{"formula": "SrFe2OS2", "sg": "Pmmn", "xc": "r²SCAN + spin-orbit coupling", "Fe orbital moment for magnetization along the b axis [Bohr magnetons]": 0.051, "m_orb(Fe) for M ∥ [−0.92 0 1] [Bohr magnetons]": 0.040}
{"formula": "Cr2RhN (chromium rhodium nitride)", "sg": "R3m", "xc": "r²SCAN + spin-orbit coupling", "Rh orbital moment for magnetization along the b axis [Bohr magnetons]": 0.010}